Calculated properties

Within r2SCAN+rVV10 with HSE06 band edges, a sulfur antisite on the cadmium site (S$_{Cd}$) in Cd$_{2}$SeS (P-4m2) is found to have a PL FWHM (300 K, electron capture, initial charge +1) of 0.42 eV.
Within r2SCAN+rVV10, Ge$_{4}$As$_{2}$Te$_{7}$(0001) grown on InP(111)A, fit 2 is found to have a work of separation (WoS) of 0.445 J/m², a shortest film–substrate distance of 3.11 Å and an interfacial dipole of -0.195 eV.
CrTi$_{2}$Se$_{4}$ (C2/m) was studied in DFT (r2SCAN), where its bulk modulus K equals 66 GPa.
Within DFT (r2SCAN), K3PtH5 (P4/mbm) is found to have a C$_{11}$ of 30.6 GPa, a C$_{12}$ of 11.7 GPa, a C$_{13}$ of 13.2 GPa, a C$_{33}$ of 42.6 GPa, a C$_{44}$ of 8.8 GPa and a C$_{66}$ of 15.3 GPa.
orthorhombic SrZrO$_{3}$(001) grown on GaAs(110) was studied in r2SCAN+rVV10, where its work of separation (WoS) equals 1.25 J/m², its shortest film–substrate distance equals 1.92 Å and its interfacial dipole equals -1.36 eV.
MoCr$_{4}$In (F-43m) (keeping the MoCr$_{4}$Al lattice) was studied in DFT (r2SCAN), where its computed band gap equals 0.00 eV.
Ti$_{6}$Nb$_{5}$Pt (Immm) was studied in DFT (r2SCAN), where its R(450 nm) equals 54 %, its R(550 nm) equals 57 %, its R(633 nm) equals 61 % and its R(650 nm) equals 61 %.
Within r2SCAN+rVV10, Y$_{4}$TeSe$_{3}$ (Pm-3m) is found to have an average interband contribution to Im(ε) in the 800–2500 nm range of 2.8.
Within DFT (r2SCAN), V$_{3}$Mo$_{3}$Ge$_{2}$ (R32) is found to have a bulk modulus K of 229 GPa.
Within r2SCAN+rVV10, MgIn2SnAs4 (I-42m) is found to have a B/G ratio of 2.18, a longitudinal elastic wave velocity (v$_{l}$) of 4.29 km/s, a transverse sound velocity of 2.29 km/s, an average acoustic velocity of 2.56 km/s, a T$_{Debye}$ of 252 K and a minimum lattice thermal conductivity of 0.54 W/(m K).
P63/mmc NiSb(10-11) on Pn-3m SiC2N4(110) was studied in r2SCAN+rVV10, where its shortest film–substrate distance equals 1.90 Å and its interfacial dipole equals -1.13 eV.
Li$_{2}$Ba$_{6}$Zn(100) (Fmmm) was studied in DFT (LDA), where its surface energy σ equals 0.42 J/m².
CuSi$_{2}$ (Fm-3m) was studied in DFT (r2SCAN), where its Fermi velocity (RMS average) equals 11.65 10⁵ m/s, its a-axis plasma energy ħω_p equals 8.85 eV, its ω$_{p}$ (E ∥ b) equals 8.85 eV and its c-axis plasma frequency equals 8.85 eV.
Within DFT (r2SCAN), HfTaMnFe (F-43m) is found to have a Hf 5d PDOS at E$_{F}$ (states/eV/Hf atom) of 0.14, a Ta 5d PDOS at E$_{F}$ (states/eV/Ta atom) of 0.13, a Mn 3d PDOS at E$_{F}$ (states/eV/Mn atom) of 0.21 and a Fe 3d PDOS at E$_{F}$ (states/eV/Fe atom) of 0.14.
Zr5Ge2As2 (Cmce) was studied in DFT (r2SCAN), where its ρ × λ (worst axis) equals 53.3 ×10⁻¹⁶ Ω m².
Holes in AgGa(SO4)2 (C2/m) was studied in r2SCAN + spin-orbit coupling (remark: The holes are so heavy that they may hop rather than move in bands, which the calculation assumes), where its Seebeck coefficient (1e+18 cm⁻³ doping, 300 K) equals 775 μV K⁻¹, its Seebeck coefficient (1e+19 cm⁻³ doping, 300 K) equals 577 μV K⁻¹, its Seebeck coefficient (1e+20 cm⁻³ doping, 300 K) equals 379 μV K⁻¹ and its Seebeck coefficient (1e+21 cm⁻³ doping, 300 K) equals 181 μV K⁻¹.
K$_{3}$CrPu$_{2}$Te$_{6}$ (C2/m) was studied in r2SCAN+rVV10, where its m$_{h}$* (∥ b) equals 0.19 m₀, its hole effective mass at 4 degrees from the crystallographic a direction equals 0.44 m₀ and its hole mass 4° off the ab-plane normal equals 4.1 m₀.
PbO (Pmn2$_{1}$) was studied in r2SCAN and r2SCAN+rVV10 (remark: signs depend on the cell's orientation), where its ionic Pockels tensor component r$_{33}$^ion equals -17.8 pm/V, its ionic Pockels tensor component r$_{13}$^ion equals -8.12 pm/V, its ionic Pockels tensor component r$_{51}$^ion equals -3.93 pm/V, its ionic Pockels tensor component r$_{23}$^ion equals 0.23 pm/V and its ionic Pockels tensor component r$_{42}$^ion equals 0.38 pm/V.
Within DFT (r2SCAN), Sc$_{3}$TiN$_{4}$ (Cmmm) is found to have a density ρ of 4.59 g/cc, a decomposition energy (negative if stable) of 3 meV per atom, a cohesive energy of 6.61 eV atom⁻¹ and an electronic density of states at the Fermi level N(E$_{F}$) of 0.17 per eV per atom.
Within r2SCAN+rVV10 with HSE06 band edges, a vacancy on the zinc sublattice (V$_{Zn}$) in Hg$_{2}$ZnTe$_{3}$ (Cc) (at the chemical potential limit most favorable to the defect) is found to have a formation energy in the +2 charge state with the Fermi level at the valence band maximum of 1.44 eV, a formation energy in the 0 charge state with the Fermi level at the valence band maximum of 1.32 eV, a formation energy in the -1 charge state with the Fermi level at the valence band maximum of 1.33 eV and a formation energy in the -2 charge state with the Fermi level at the valence band maximum of 1.39 eV.
Rb$_{2}$YPuS$_{4}$ (P2/m) was studied in r2SCAN+rVV10, where its electron effective mass along [010] equals 3.7 m₀ and its conduction-band effective mass at 3° from [101] equals 46 m₀.
amorphous Hf0.64Sc0.28Al0.08O1.279N0.361 was studied in r2SCAN+rVV10 (remark: a learned potential made the glass), where its density ρ equals 7.76 g/cc.
Within HSE06 + spin-orbit coupling, electrons in Cd4BeS5 (I-4) is found to have a maximum S²σ/τ at 300 K of 1.8 ×10¹⁰ W/(m K² s), a maximum S²σ/τ at 600 K of 5.0 ×10¹⁰ W/(m K² s) and a maximum S²σ/τ at 900 K of 8.9 ×10¹⁰ W/(m K² s).
Within r2SCAN+U, the O 1s core level of VO2(M1) (P21/c) is found to have a binding energy with respect to the top of the valence band of 528.73 eV.
Within r2SCAN+rVV10, amorphous Ge47Sb9Se29Te15 (remark: a learned potential made the glass) is found to have an ε$_{∞}$ of 17.2 and a static dielectric constant of 28.2.
Mn3Ni5 (Cmmm) was studied in DFT (r2SCAN), where its R(450 nm) equals 63 %, its R(550 nm) equals 66 %, its R(633 nm) equals 65 % and its R(650 nm) equals 64 %.
Within hybrid DFT (HSE06), Hf$_{2}$N$_{2}$O (I4/mmm) is found to have a computed band gap of 3.04 eV.
C12H8N2Te4 (P-1) (+2% biaxial strain in the (001) plane) was studied in r2SCAN+D3(BJ), where its mean density of states in a window of roughly ±0.4 eV centred on E$_{F}$ equals 0.085 states/eV per atom, its energy difference ΔE with respect to the unstrained lattice equals 0.599 meV per atom and its mean biaxial stress (tension positive) equals 0.410 GPa.
Hf$_{2}$ZrTiSi$_{4}$ (Pm) was studied in TPSS (remark: doubtful: it includes the strain energy of another functional's geometry), where its E$_{form}$ equals -0.88 eV atom⁻¹.
Within r2SCAN+rVV10, Ba4RhO (P2/m) is found to have a 5p-projected electron count per Ba site in the occupied bands of 5.9, an occupied Ba 5p band centre relative to E$_{F}$ of -14.12 eV, a 4d-projected electron count per Rh site in the occupied bands of 9.0, an occupied Rh 4d band centre relative to E$_{F}$ of -2.09 eV, a 2p-projected electron count per O site in the occupied bands of 5.3 and an occupied O 2p band centre relative to E$_{F}$ of -3.82 eV.
Within DFT (r2SCAN), Rb2MnIr3O12 (R-3m) is found to have a DOS at E$_{F}$ of 0.46 per eV per atom.
Within hybrid DFT (HSE06), SrSnF$_{6}$ (R-3m) is found to have a computed band gap of 7.30 eV.